Simulation summary

Mg3PtAg in Cmcm, #63 by DFT (r2SCAN) -> reflectance (450 nm) 66 %, reflectance (550 nm) 65 %, reflectance (633 nm) 71 %, reflectance (650 nm) 72 %
Rb2BrF in P4/nmm, #129 by r2SCAN+rVV10 shifted to the HSE06 gap -> onset of direct absorption at 1 per μm 5.58 eV, calculated onset above band gap 0.01 eV, onset of direct absorption at 10 per μm 6.11 eV, direct absorption at 589 nm 0.00 per μm, efficiency of an ideal solar cell 0.5 μm thick by direct absorption 0.0 %
Mg2Cd2S3Se in Cmm2 by GAM -> transverse speed of sound in a polycrystal 2.313 km/s, elastic Debye temperature 260.7 K
ZnNpF6·3H2O in C2/c by hybrid DFT (HSE06) -> calculated band gap 3.90 eV
perovskite ZnGeO3 in Pnma, #62 by DFT (r2SCAN) -> lattice thermal conductivity in its best direction at 300 K by the Boltzmann equation in r2SCAN 7.04 W/(m K)
Sb2InGaS6 in R3, #146 by PET-OMat-S (machine-learned potential) -> volume 24.2 Å³/atom
Ag2BiSbSe4 in Imma, #74, small electron polaron by DFT (r2SCAN) (remark: no self-trapped carrier was found) -> trapping energy 0.00 eV
PtCu15Zn4 in P4/mmm by DFT (r2SCAN) -> reflectance (450 nm) 58 %, reflectance (550 nm) 70 %, reflectance (633 nm) 79 %, reflectance (650 nm) 81 %
beta-Ga2O3 in C2/m, Al on Ga's site next to interstitial Ga by hybrid DFT (HSE06) -> metastable transition level above valence band (+3/+2) 3.77 eV, metastable transition level below conduction band (+3/+2) 0.42 eV, metastable transition level above valence band (+2/+1) 3.49 eV, metastable transition level below conduction band (+2/+1) 0.69 eV
BaSrPdF6 in Aea2, #41 by DFT (r2SCAN) -> mean on site force constant (Ba) 126 N/m, mean on site force constant (Sr) 107 N/m, mean on site force constant (Pd) 374 N/m, mean on site force constant (F) 95 N/m
BaCoF5 in P212121, #19, (110) face, top layer a half-occupied layer of F, then F, F, 2 F and BaCoF2 by r2SCAN+U -> moment within spheres of topmost atoms (Co) 3.02 μB
FrLaF4 in Pnma, #62, at 300 K by DFT (r2SCAN) -> frequency below which heat is carried in 100 nm grains (50%) 45 cm-1, frequency below which heat is carried in 100 nm grains (90%) 140 cm-1
AuZnIn in F-43m, #216 by DFT (r2SCAN) -> states at the Fermi level per eV per atom of its element (Au 5d) 0.072, states at the Fermi level per eV per atom of its element (Zn 3d) 0.007, states at the Fermi level per eV per atom of its element (In 5s) 0.092, states at the Fermi level per eV per atom of its element (In 5p) 0.54
SrMg4In in Pmma, #51 by DFT (r2SCAN) -> mean Bader basin volume (Sr) 23.7 Å³, mean Bader basin volume (Mg) 19.9 Å³, mean Bader basin volume (In) 61.5 Å³
C11H10N2O2 in Cc by r2SCAN+rVV10 -> electron effective mass 8.40 m_e
CdH2SCl2 in Cmc21, #36 by hybrid DFT (HSE06) -> calculated band gap 4.73 eV